Crystal  Space group  System  Method  Remark  Result
Ga$_{2}$TeS$_{4}$  I4/m  conduction-band electrons  HSE06 with spin–orbit coupling  -  Seebeck coefficient at 900 K (doping 1e+18 per cm³) -723 μV/K; Seebeck coefficient at 900 K (doping 1e+19 per cm³) -525 μV/K; Seebeck coefficient at 900 K (doping 1e+20 per cm³) -329 μV/K; Seebeck coefficient at 900 K (doping 1e+21 per cm³) -144 μV/K
In$_{2}$BiS$_{4}$  Imma  +4.5% uniaxial strain along [010]  PET-MAD-S 1.6 (machine-learned potential)  doubtful: it relaxed to a cell whose proportions differ from the given one's by over 8%  energy relative to the unstrained cell 5.756 meV/atom; uniaxial stress, positive in tension 1.905 GPa
AsP3  Pm  -  SCAN+rVV10  doubtful: the cells may differ in a second way, such as a distortion that only some of them made, so their differences needn't come from the stated change  calculated band gap 0.0 eV
CrNi$_{5}$  F$\bar{4}$3m  -  r²SCAN  not the ground state; without LO-TO splitting  top optical phonon 424 cm⁻¹
TiRuO$_{4}$  I4$_{1}$md  -  r2SCAN+U  -  bulk modulus 248 GPa
Ag$_{2}$MnCr$_{2}$S$_{6}$  C2/m  -  r²SCAN  -  bulk modulus 45 GPa
iron(110)/vanadium pentoxide (001)  -  -  r2SCAN+rVV10  this method failed a lab check: a work of adhesion's change between two substrates  work of separation 2.03 J/m²; work of adhesion (at most twice the metal's surface energy) 2.03 J/m²; contact angle 107 degrees
ZrCl  R-3m  -  HSE06 with spin–orbit coupling  -  undoped conductivity over relaxation time (a, 300 K) 21 ×10¹⁸ per Ω m s; undoped conductivity over relaxation time (a, 600 K) 28 ×10¹⁸ per Ω m s; undoped conductivity over relaxation time (a, 900 K) 35 ×10¹⁸ per Ω m s; undoped conductivity over relaxation time (c, 300 K) 0.56 ×10¹⁸ per Ω m s
Pnma CaSc2O4(001) on I4/mmm Ca4As2O(001)  -  -  r2SCAN+rVV10  -  work of separation 0.922 J/m²; shortest distance across 2.35 Å; interface dipole -0.498 eV
K$_{2}$BaSb$_{2}$O$_{7}$  I4/mmm  -  r²SCAN  -  distance to the next valence band 0.00 eV
BaMg$_{2}$Ga$_{4}$Al  R$\bar{3}$m  -  r²SCAN  -  plasma frequency 5.35 eV; rms Fermi velocity 8.56 ×10⁵ m/s; resistivity times mean free path 15.8 ×10⁻¹⁶ Ω m²; lowest plasma frequency 2.49 eV; highest plasma frequency 6.31 eV; resistivity times mean free path along best axis 11.7 ×10⁻¹⁶ Ω m²
BiCuO2  P63/mmc  -  r²SCAN  -  energy above hull 142 meV/atom; cohesive energy 3.84 eV/atom; density 7.35 g/cm³; formation energy with spin-orbit coupling -0.753 eV/atom
Y11Au4Al9  Cmmm  -  r²SCAN  -  energy of formation -0.6 eV per atom
ordered BeSe$_{0.5}$S$_{0.5}$  Cmmm  -  PET-OMAD-S (machine-learned potential)  -  energy of formation -0.9 eV per atom
hexagonal molybdenum ditelluride (0001) with a rubidium sulfide (111) overlayer, lattice match 2  -  -  r2SCAN+rVV10 with HSE06 band edges  -  valence offset (film less substrate) 0.517 eV; conduction offset (film less substrate) 2.27 eV
E-phase TiNiSi  -  -  r2SCAN+DMFT at 600 K with a fixed double counting  -  magnetic ions' share of the states at the poorer edge of the gap by DMFT, taken as 0 if there is no gap or a wide band sets it 0.00 %